Calculated properties

RbCu2VSeS3 (Ama2) was studied in DFT-r2SCAN, where its magnetic moment equals 0.00 μB/formula unit.
Within DFT-r2SCAN, ZnCrO4 (Fd-3m) is found to have a magnetic moment of 0.00 μB/formula unit.
Within DFT-r2SCAN, YMoN3 (C2/c) is found to have a magnetic moment of 0.00 μB/formula unit.
Al2Ti2GeO9 (C2/c) was studied in DFT-r2SCAN, where its magnetic moment equals 0.00 μB/formula unit.
WRe2B (Pnma) was studied in DFT-PBE, where its magnetic moment equals 0.00 μB/formula unit.
Within DFT (LDA), Mn2Co2Ni2Au2N (Fmmm) (remark: another spin order may be lower) is found to have a magnetic moment of 8.50 μB/formula unit.
Within DFT-r2SCAN, Pu3PbH (Pm-3m) is found to have a magnetic moment of 18.84 μB/formula unit.
Within DFT-r2SCAN, Na2MnSe3 (C2/m) is found to have a magnetic moment of 0.00 μB/formula unit.
Within r²SCAN+rVV10, CsNaS (P4/nmm) is found to have a magnetic moment of 0.00 μB/formula unit.
Nd3GeN (Pm-3m) was studied in DFT-PBEsol (remark: another spin order may be lower), where its magnetic moment equals 10.86 μB/formula unit.
AgNi (Pm-3m) was studied in r²SCAN+SOC, where its magnetic moment equals 0.33 μB/formula unit.
RbMgP (P4/nmm) was studied in r²SCAN+rVV10, where its magnetic moment equals 0.00 μB/formula unit.
Within DFT-PBE, Ru2Co3Ag5 (P-6m2) (remark: another spin order may be lower) is found to have a magnetic moment of 4.26 μB/formula unit.
Within DFT-r2SCAN, perovskite TbTiO3 (remark: 4f moments left out) is found to have a magnetic moment of 1.0 μB/formula unit.
Within r²SCAN+rVV10, LaO(OH) (P63mc) is found to have a magnetic moment of 0.00 μB/formula unit.
Within TASK, CaLaMn4Ge4 (P4/mmm) (remark: another spin order may be lower) is found to have a magnetic moment of 14.96 μB/formula unit.
AgNiCrO4 (P21/m) was studied in DFT-r2SCAN, where its magnetic moment equals 0.00 μB/formula unit.
Within DFT-r2SCAN, AgP3O9 (C2221) is found to have a magnetic moment of 0.00 μB/formula unit.
Within DFT-r2SCAN, Ca2Sn5Te8 (P4/mmm) is found to have a magnetic moment of 0.00 μB/formula unit.
famatinite InGa3As4 was studied in DFT-r2SCAN, where its magnetic moment equals 0.00 μB/formula unit.
Within DFT-r2SCAN, ScZrN (P-6m2) is found to have a magnetic moment of 0.00 μB/formula unit.
Within DFT-r2SCAN, Ni3Ga3Ge2 (R3m) is found to have a magnetic moment of 0.00 μB/formula unit.
Rb2Bi4Se7 (P21/m) was studied in DFT-r2SCAN, where its magnetic moment equals 0.00 μB/formula unit.
Within DFT-r2SCAN, Sr2LaW2N6 (I4/mmm) is found to have a magnetic moment of 0.00 μB/formula unit.